Simulation summary

Crystal	Symmetry	Method	Result
trigonal scandium zirconium nitride ScZr2N3	P-3m1	r²SCAN	field gradient Vzz (Sc) 0.34 ×10²¹ V/m²; field gradient's asymmetry (Sc) 0.00; quadrupole coupling size (Sc) 1.79 MHz; highest NQR line (Sc) 0.383 MHz; field gradient Vzz (Zr) -0.42 ×10²¹ V/m²; field gradient's asymmetry (Zr) 0.00
BaYCuTe2S	Cmcm	r²SCAN+rVV10	formation energy -1.65 eV/atom